Q: What does DFT (r2SCAN) give for ordered ZnS0.5Se0.5 (P3m1, #156)?
A: The unit cell volume (16 atoms) is 337.9 Å³.

Task: estimate the PW91 result for wurtzite GaAs (P63mc).
Answer: unit cell volume 96.15 Å³ and number of atoms in the cell 4

Task: estimate the SevenNet-0 (machine-learned potential) result for TiVN2 (C2/m, #12).
Answer: unit cell volume 73.38 Å³ and number of formula units Z 2

Q: What does GFN1-xTB (tight binding) give for In2AlGaN4 (Pm, #6)?
A: The unit cell volume is 118.2 Å³ and the number of formula units Z is 1.